Computed values

compound  space group  functional  unit-cell volume (hexagonal axes, Z = 6) [Å³]
NaScGaZr2N5  R3m, rhombohedral  r2SCAN  740.4